DFT (r2SCAN) run on CoMg4Y9 [P6_3/mmc, hexagonal] (remark: metallic, and in good metals electrons carry most of the heat) finished: K/μ = 1.77, speed of longitudinal sound waves = 4.44 km s⁻¹, v_t = 2.52 km s⁻¹, mean sound velocity v_m = 2.80 km s⁻¹, Debye temperature (Θ_D) = 274 K, minimum lattice thermal conductivity κ_min = 0.57 W m⁻¹ K⁻¹
DFT (r2SCAN) run on GeScTa [P4/nmm, tetragonal] (remark: metallic, and in good metals electrons carry most of the heat) finished: K/μ = 2.42, speed of longitudinal sound waves = 4.76 km s⁻¹, v_t = 2.46 km s⁻¹, mean sound velocity v_m = 2.75 km s⁻¹, Debye temperature (Θ_D) = 307 K, minimum lattice thermal conductivity κ_min = 0.76 W m⁻¹ K⁻¹
DFT (r2SCAN) run on Ba4GaGe3 [Pmm2, orthorhombic] (remark: metallic, and in good metals electrons carry most of the heat) finished: K/μ = 1.56, speed of longitudinal sound waves = 3.31 km s⁻¹, v_t = 1.95 km s⁻¹, mean sound velocity v_m = 2.16 km s⁻¹, Debye temperature (Θ_D) = 199 K, minimum lattice thermal conductivity κ_min = 0.38 W m⁻¹ K⁻¹
DFT (r2SCAN) run on Co4CrMn3 [I4/mmm, tetragonal] (remark: metallic, and in good metals electrons carry most of the heat) finished: K/μ = 1.53, speed of longitudinal sound waves = 6.15 km s⁻¹, v_t = 3.63 km s⁻¹, mean sound velocity v_m = 4.03 km s⁻¹, Debye temperature (Θ_D) = 526 K, minimum lattice thermal conductivity κ_min = 1.4 W m⁻¹ K⁻¹
DFT (r2SCAN) run on Ag2GeHgS3Se [Cm, monoclinic] finished: K/μ = 3.43, speed of longitudinal sound waves = 3.56 km s⁻¹, v_t = 1.63 km s⁻¹, mean sound velocity v_m = 1.84 km s⁻¹, Debye temperature (Θ_D) = 190 K, minimum lattice thermal conductivity κ_min = 0.46 W m⁻¹ K⁻¹
DFT (r2SCAN) run on NbPV [P-62m, hexagonal] (remark: metallic, and in good metals electrons carry most of the heat) finished: K/μ = 1.87, speed of longitudinal sound waves = 7.46 km s⁻¹, v_t = 4.17 km s⁻¹, mean sound velocity v_m = 4.64 km s⁻¹, Debye temperature (Θ_D) = 575 K, minimum lattice thermal conductivity κ_min = 1.5 W m⁻¹ K⁻¹
DFT (r2SCAN) run on GaPt6Sn [I-42m, tetragonal] (remark: metallic, and in good metals electrons carry most of the heat) finished: K/μ = 3.08, speed of longitudinal sound waves = 4.18 km s⁻¹, v_t = 1.99 km s⁻¹, mean sound velocity v_m = 2.24 km s⁻¹, Debye temperature (Θ_D) = 267 K, minimum lattice thermal conductivity κ_min = 0.73 W m⁻¹ K⁻¹
r²SCAN+rVV10 run on GeMnSe3 [R-3, rhombohedral] (remark: metallic, and in good metals electrons carry most of the heat) finished: K/μ = 2.55, speed of longitudinal sound waves = 3.24 km s⁻¹, v_t = 1.64 km s⁻¹, mean sound velocity v_m = 1.84 km s⁻¹, Debye temperature (Θ_D) = 194 K, minimum lattice thermal conductivity κ_min = 0.45 W m⁻¹ K⁻¹
DFT (r2SCAN) run on Sr2AuO2F [R-3m] finished: K/μ = 4.58, speed of longitudinal sound waves = 3.48 km s⁻¹, v_t = 1.43 km s⁻¹, mean sound velocity v_m = 1.62 km s⁻¹, Debye temperature (Θ_D) = 180 K, minimum lattice thermal conductivity κ_min = 0.49 W m⁻¹ K⁻¹
DFT (r2SCAN) run on B4Ca2Rh3Ru2 [Fmmm, orthorhombic] (remark: metallic, and in good metals electrons carry most of the heat) finished: K/μ = 2.12, speed of longitudinal sound waves = 6.18 km s⁻¹, v_t = 3.33 km s⁻¹, mean sound velocity v_m = 3.71 km s⁻¹, Debye temperature (Θ_D) = 462 K, minimum lattice thermal conductivity κ_min = 1.2 W m⁻¹ K⁻¹
r²SCAN+rVV10 run on BiCuTe2 [Pnma] finished: K/μ = 2.19, speed of longitudinal sound waves = 3.01 km s⁻¹, v_t = 1.60 km s⁻¹, mean sound velocity v_m = 1.79 km s⁻¹, Debye temperature (Θ_D) = 172 K, minimum lattice thermal conductivity κ_min = 0.36 W m⁻¹ K⁻¹
DFT (r2SCAN) run on Al2La8Ni [C2/m, monoclinic] (remark: metallic, and in good metals electrons carry most of the heat) finished: K/μ = 2.37, speed of longitudinal sound waves = 3.25 km s⁻¹, v_t = 1.69 km s⁻¹, mean sound velocity v_m = 1.89 km s⁻¹, Debye temperature (Θ_D) = 181 K, minimum lattice thermal conductivity κ_min = 0.38 W m⁻¹ K⁻¹
DFT (r2SCAN) run on Al13Ba7 [P-3m1, trigonal] (remark: metallic, and in good metals electrons carry most of the heat) finished: K/μ = 1.31, speed of longitudinal sound waves = 4.46 km s⁻¹, v_t = 2.74 km s⁻¹, mean sound velocity v_m = 3.03 km s⁻¹, Debye temperature (Θ_D) = 300 K, minimum lattice thermal conductivity κ_min = 0.61 W m⁻¹ K⁻¹
DFT (r2SCAN) run on Al4Ni15Si [P4/mmm, tetragonal] (remark: metallic, and in good metals electrons carry most of the heat) finished: K/μ = 2.02, speed of longitudinal sound waves = 6.68 km s⁻¹, v_t = 3.65 km s⁻¹, mean sound velocity v_m = 4.07 km s⁻¹, Debye temperature (Θ_D) = 547 K, minimum lattice thermal conductivity κ_min = 1.6 W m⁻¹ K⁻¹
r²SCAN+rVV10 run on C26H20O4 [P-1] finished: K/μ = 2.34, speed of longitudinal sound waves = 3.68 km s⁻¹, v_t = 1.92 km s⁻¹, mean sound velocity v_m = 2.15 km s⁻¹, Debye temperature (Θ_D) = 303 K, minimum lattice thermal conductivity κ_min = 0.94 W m⁻¹ K⁻¹
DFT (r2SCAN) run on Mg3Ni2Tb2 [Cmmm, orthorhombic] (remark: metallic, and in good metals electrons carry most of the heat) finished: K/μ = 2.24, speed of longitudinal sound waves = 3.95 km s⁻¹, v_t = 2.09 km s⁻¹, mean sound velocity v_m = 2.33 km s⁻¹, Debye temperature (Θ_D) = 250 K, minimum lattice thermal conductivity κ_min = 0.59 W m⁻¹ K⁻¹
DFT (r2SCAN) run on Ir7Sr3Zn2 [R-3m, rhombohedral] (remark: metallic, and in good metals electrons carry most of the heat) finished: K/μ = 2.91, speed of longitudinal sound waves = 4.22 km s⁻¹, v_t = 2.05 km s⁻¹, mean sound velocity v_m = 2.30 km s⁻¹, Debye temperature (Θ_D) = 260 K, minimum lattice thermal conductivity κ_min = 0.67 W m⁻¹ K⁻¹
DFT (r2SCAN) run on Mg4Rh5Zn [P4/mmm] (remark: metallic, and in good metals electrons carry most of the heat) finished: K/μ = 1.98, speed of longitudinal sound waves = 5.44 km s⁻¹, v_t = 2.99 km s⁻¹, mean sound velocity v_m = 3.33 km s⁻¹, Debye temperature (Θ_D) = 407 K, minimum lattice thermal conductivity κ_min = 1.1 W m⁻¹ K⁻¹
DFT (r2SCAN) run on Au2Pd2Pt [R-3m, rhombohedral] (remark: metallic, and in good metals electrons carry most of the heat) finished: K/μ = 4.26, speed of longitudinal sound waves = 3.80 km s⁻¹, v_t = 1.61 km s⁻¹, mean sound velocity v_m = 1.82 km s⁻¹, Debye temperature (Θ_D) = 215 K, minimum lattice thermal conductivity κ_min = 0.61 W m⁻¹ K⁻¹
DFT (r2SCAN) run on Ca2H6Ru [Fm-3m, cubic] finished: K/μ = 1.36, speed of longitudinal sound waves = 6.01 km s⁻¹, v_t = 3.66 km s⁻¹, mean sound velocity v_m = 4.04 km s⁻¹, Debye temperature (Θ_D) = 553 K, minimum lattice thermal conductivity κ_min = 1.6 W m⁻¹ K⁻¹
DFT (r2SCAN) run on CoCr4MnS8 [F-43m, cubic] finished: K/μ = 2.19, speed of longitudinal sound waves = 6.17 km s⁻¹, v_t = 3.29 km s⁻¹, mean sound velocity v_m = 3.67 km s⁻¹, Debye temperature (Θ_D) = 418 K, minimum lattice thermal conductivity κ_min = 1.0 W m⁻¹ K⁻¹
DFT (r2SCAN) run on C3Gd2Mo2 [C2/m, monoclinic] (remark: metallic, and in good metals electrons carry most of the heat) finished: K/μ = 1.60, speed of longitudinal sound waves = 5.84 km s⁻¹, v_t = 3.41 km s⁻¹, mean sound velocity v_m = 3.78 km s⁻¹, Debye temperature (Θ_D) = 455 K, minimum lattice thermal conductivity κ_min = 1.2 W m⁻¹ K⁻¹
r²SCAN+rVV10 run on As4GeSr4 [P-43n, cubic] finished: K/μ = 1.61, speed of longitudinal sound waves = 4.35 km s⁻¹, v_t = 2.54 km s⁻¹, mean sound velocity v_m = 2.81 km s⁻¹, Debye temperature (Θ_D) = 273 K, minimum lattice thermal conductivity κ_min = 0.56 W m⁻¹ K⁻¹
DFT (r2SCAN) run on β-niobium oxyphosphate [Pnma, orthorhombic] finished: K/μ = 2.50, speed of longitudinal sound waves = 8.35 km s⁻¹, v_t = 4.26 km s⁻¹, mean sound velocity v_m = 4.78 km s⁻¹, Debye temperature (Θ_D) = 581 K, minimum lattice thermal conductivity κ_min = 1.6 W m⁻¹ K⁻¹